| crystal | space group | method | share of the lattice thermal conductivity that is tunnelling between modes at 300 K by the Boltzmann equation in r2SCAN [%] | ratio of the best direction's lattice thermal conductivity to the worst's at 300 K by the Boltzmann equation in r2SCAN | lattice thermal conductivity in its worst direction at 300 K by the Boltzmann equation in r2SCAN [W/(m K)] | mean width of the phonons, as a share of their frequency, at 300 K by the Boltzmann equation in r2SCAN [%] | mean lattice thermal conductivity at 300 K by the Boltzmann equation in r2SCAN [W/(m K)] | mean lattice thermal conductivity in r2SCAN with dispersion forces at 300 K in grains of 20 nm [W/(m K)] |
|---|---|---|---|---|---|---|---|---|
| ordered ZnTe0.5Se0.5 | #115 | Boltzmann equation in r²SCAN+rVV10 | 0.44 | 1.09 | 12.38 | 1.12 | 13.10 | 3.03 |